Calculated properties

C3H3F3NNaO3S in Pnma was studied in r2SCAN+rVV10, where its quadrupole coupling size (N) equals 3.44 MHz, its highest NQR line (N) equals 2.63 MHz, its field gradient Vzz (S) equals 2.65 ×10²¹ V/m², its field gradient's asymmetry (S) equals 0.06, its quadrupole coupling size (S) equals 4.45 MHz and its highest NQR line (S) equals 2.23 MHz.
Within r2SCAN, LaBiO3 in R-3 is found to have a quadrupole coupling size (Bi) of 540 MHz, a highest NQR line (Bi) of 90.1 MHz, a field gradient Vzz (O) of 5.00 ×10²¹ V/m², a field gradient's asymmetry (O) of 0.52, a quadrupole coupling size (O) of 3.09 MHz and a highest NQR line (O) of 0.886 MHz.
SrCuGe in P-6m2 was studied in r2SCAN, where its quadrupole coupling size (Cu) equals 21.4 MHz, its highest NQR line (Cu) equals 10.7 MHz, its field gradient Vzz (Ge) equals -1.95 ×10²¹ V/m², its field gradient's asymmetry (Ge) equals 0.00, its quadrupole coupling size (Ge) equals 9.23 MHz and its highest NQR line (Ge) equals 1.54 MHz.
Ca2TiO4 in Fddd was studied in r2SCAN, where its quadrupole coupling size (Ti) equals 35.6 MHz, its highest NQR line (Ti) equals 7.06 MHz, its field gradient Vzz (O) equals 1.86 ×10²¹ V/m², its field gradient's asymmetry (O) equals 0.74, its quadrupole coupling size (O) equals 1.15 MHz and its highest NQR line (O) equals 0.319 MHz.
Within r2SCAN, Co2AlSi in P4/mmm is found to have a quadrupole coupling size (Al) of 3.96 MHz, a highest NQR line (Al) of 1.19 MHz, a field gradient Vzz (Si) of 1.36 ×10²¹ V/m² and a field gradient's asymmetry (Si) of 0.00.
NaTl2InI6 in R3 was studied in r2SCAN+rVV10, where its quadrupole coupling size (In) equals 6.97 MHz and its highest NQR line (In) equals 1.16 MHz.
ScHfNiSi2 in C2/m was studied in r2SCAN, where its quadrupole coupling size (Hf) equals 976 MHz, its highest NQR line (Hf) equals 203 MHz, its field gradient Vzz (Ni) equals 2.27 ×10²¹ V/m², its field gradient's asymmetry (Ni) equals 0.90, its quadrupole coupling size (Ni) equals 8.90 MHz and its highest NQR line (Ni) equals 5.01 MHz.
NiPtBi in P-3m1 was studied in r2SCAN+rVV10, where its quadrupole coupling size (Bi) equals 42.5 MHz and its highest NQR line (Bi) equals 7.09 MHz.
LiTcF5 in C2/c was studied in r2SCAN, where its quadrupole coupling size (Tc) equals 48.5 MHz and its highest NQR line (Tc) equals 8.08 MHz.
ScHf2Fe4Si4 in C2/m was studied in r2SCAN, where its quadrupole coupling size (Hf) equals 1237 MHz and its highest NQR line (Hf) equals 261 MHz.
Ba2CuO2Cl in R-3m was studied in r2SCAN, where its quadrupole coupling size (Cu) equals 55.4 MHz, its highest NQR line (Cu) equals 27.7 MHz, its field gradient Vzz (O) equals 5.87 ×10²¹ V/m², its field gradient's asymmetry (O) equals 0.00, its quadrupole coupling size (O) equals 3.63 MHz and its highest NQR line (O) equals 1.09 MHz.
Within r2SCAN+U, InCrF6 in R-3 is found to have a quadrupole coupling size (Cr) of 1.02 MHz, a highest NQR line (Cr) of 0.512 MHz, a field gradient Vzz (F) of 12.3 ×10²¹ V/m² and a field gradient's asymmetry (F) of 0.29.
Within r2SCAN+rVV10, Sr2CaInN in P4/mmm is found to have a quadrupole coupling size (Ca) of 10.3 MHz, a highest NQR line (Ca) of 2.21 MHz, a field gradient Vzz (In) of 11.9 ×10²¹ V/m², a field gradient's asymmetry (In) of 0.00, a quadrupole coupling size (In) of 222 MHz and a highest NQR line (In) of 37.0 MHz.
Within r2SCAN, MgNi2Al2 in P4/mbm is found to have a quadrupole coupling size (Ni) of 8.39 MHz, a highest NQR line (Ni) of 4.38 MHz, a field gradient Vzz (Al) of 1.48 ×10²¹ V/m², a field gradient's asymmetry (Al) of 0.46, a quadrupole coupling size (Al) of 5.23 MHz and a highest NQR line (Al) of 1.51 MHz.
Within r2SCAN, Nb3BAs in Cmcm is found to have a quadrupole coupling size (As) of 38.6 MHz and a highest NQR line (As) of 19.3 MHz.
Within r2SCAN+rVV10, C28H22Cl2N4O8Re2 in P-1 is found to have a quadrupole coupling size (Cl) of 26.8 MHz and a highest NQR line (Cl) of 13.4 MHz.